Calculated properties

Compound & Space group & System & Functional & Result \\
\hline
1T-NbTe2 & P-3m1 & Bi substituting for Nb, 25% Bi & LDA (VWN) & near-Fermi-level density of states (DOS, window half-width ≈ 0.4 eV) 0.630 states/eV per atom \\
Y$_{2}$Ir$_{3}$Ga intermetallic & P6$_{3}$/mmc & neutral Y$_{Ir}$, 36-atom simulation cell & r2SCAN+D3(BJ)-ATM+SOC & near-Fermi-level density of states (DOS, window half-width ≈ 0.4 eV) 0.621 states/eV per atom \\
MgScNiCu intermetallic & F$\bar{4}$3m & neutral Mg$_{Cu}$, 32-atom simulation cell & r²SCAN & near-Fermi-level density of states (DOS, window half-width ≈ 0.4 eV) 0.630 states/eV per atom \\
CuAu-type NbIr & - & Lu$_{Nb}$, 25% Lu doping & BLYP & near-Fermi-level density of states (DOS, window half-width ≈ 0.4 eV) 0.980 states/eV per atom \\
tin silicide SnSi$_{13}$ & R3m & in the unit cell of GeSi$_{13}$ & rVV10 & near-Fermi-level density of states (DOS, window half-width ≈ 0.4 eV) 0.081 states/eV per atom \\
TiNbMoRu$_{4}$Ag & P4mm & periodic 2/2 multilayer & BLYP & near-Fermi-level density of states (DOS, window half-width ≈ 0.4 eV) 0.643 states/eV per atom \\
Ni2Ta4S7O5 & Amm2 & - & r²SCAN & near-Fermi-level density of states (DOS, window half-width ≈ 0.4 eV) 0.214 states/eV per atom; highest Gamma-point phonon wavenumber of the calculated cell 862.4 cm-1; largest on-site spin moment 0.795 μB \\
CaAuPb2 & P4/nmm & - & HSE06 & near-Fermi-level density of states (DOS, window half-width ≈ 0.4 eV) 0.402 states/eV per atom \\
yttrium germanide YGe & P2$_{1}$/m & - & LDA & near-Fermi-level density of states (DOS, window half-width ≈ 0.4 eV) 0.527 states/eV per atom \\
2H-silver & - & - & MVS & near-Fermi-level density of states (DOS, window half-width ≈ 0.4 eV) 0.266 states/eV per atom \\
ruthenium tin silicide Ru$_{5}$Sn$_{2}$Si & Fmmm & in the unit cell of Fe$_{5}$Sn$_{2}$Si & HSE06 & near-Fermi-level density of states (DOS, window half-width ≈ 0.4 eV) 0.207 states/eV per atom \\
Ir$_{2}$Co$_{3}$ intermetallic & I4/mmm & Pd$_{Ir}$, 1 of 10 replaced & LDA & near-Fermi-level density of states (DOS, window half-width ≈ 0.4 eV) 1.311 states/eV per atom; spin polarisation near the Fermi level -22.26 %; total magnetization of the cell 21.73 μB; largest on-site spin moment 1.612 μB \\